Calculated properties

crystal, symmetry, method, result
orthorhombic SrCa₃Zn₂N₄, "Amm2, No. 38", DFT (LDA), volume of the unit cell 317.7 Å³; number of formula units Z 2
tetragonal MgTe, "P4₂/mnm, No. 136", r2SCAN+rVV10, volume of the conventional unit cell (8 atoms) 278.1 Å³
tetragonal TiGeSb, "P4/nmm, No. 129", DFT-PBEsol, unit cell volume 110.0 Å³; number of atoms in the cell 6; volume per atom 18.34 Å³
trigonal CsYCdCl₆, "P312, No. 149", DFT-r2SCAN, cell volume 319.5 Å³; number of formula units Z 1
tetragonal AgCu, "P4/nmm, No. 129", TM, volume of the conventional unit cell 56.16 Å³; number of formula units Z 2
AuRhBr4, C2/c, r2SCAN+rVV10, conventional cell volume (24 atoms) 733.4 Å³
Os, P63/mmc, DFT (LDA), cell volume 27.38 Å³; number of atoms in the cell 2
orthorhombic AgAl, "Cmmm, No. 65", DFT-PBEsol, volume of the unit cell 66.05 Å³; number of formula units Z 2; volume per atom 16.51 Å³
Li2CuVO4, I-42m, r2SCAN+rVV10, volume of the conventional unit cell 169.3 Å³; number of formula units Z 2; volume per atom 10.58 Å³
triclinic Bi₂SO₅, "P1, No. 1", SevenNet-l3i5 (machine-learned potential), volume of the conventional unit cell (Z = 1) 120.0 Å³
scheelite-type CaMoO₄, "I4₁/a, No. 88", DFT-HSE06, unit cell volume 314.7 Å³; number of formula units Z 4
hexagonal AlB₂, "P6/mmm, No. 191", WC, cell volume V (Z = 1) 25.90 Å³
tetragonal Y₂SnSe, "I4₁/amd, No. 141", r2SCAN+rVV10, unit cell volume (Z = 4) 431.8 Å³
trigonal Hg₁₁Te₉, "P3m1, No. 156", DFT-r2SCAN, unit-cell volume (20 atoms) 701.4 Å³; volume per atom 35.07 Å³
MoSeTe, P63mc, PBE+D3(BJ), cell volume V 130.8 Å³; number of formula units Z 2; volume per atom 21.79 Å³
rhombohedral AgBi₂MgO₆, "R3, No. 146", DFT-r2SCAN, "unit cell volume (hexagonal axes, Z = 3) 409.5 Å³"
trigonal TaMo₃Se₇Te, "P3m1, No. 156", r2SCAN+D3(BJ), volume of the conventional unit cell (Z = 1) 257.2 Å³
Ba4ZnAg3Pb4, Imm2, DFT-PBEsol, unit cell volume 760.5 Å³; number of atoms in the cell 24
Ga6AlSb2As5, Cm, PET-OMAD-S (machine-learned potential), cell volume V 680.3 Å³; number of atoms in the cell 28
monoclinic CsCrBr₃, "C2/m, No. 12", MACE-MPA-0 (machine-learned potential), cell volume V 705.8 Å³; number of atoms in the cell 20
cubic LiTaRuSn, "F4̄3m, No. 216", rMS-RPBEl, unit cell volume (16 atoms) 249.1 Å³
BaCa2Pb, Cmcm, AM05, volume of the unit cell 629.4 Å³; number of atoms in the cell 16; volume per atom 39.34 Å³
monoclinic TeSe₂, "C2, No. 5", r2SCAN+D3(BJ), unit cell volume (6 atoms) 174.1 Å³
monoclinic SrTl₂P₂, "C2/m, No. 12", DFT-r2SCAN, unit cell volume (Z = 2) 279.1 Å³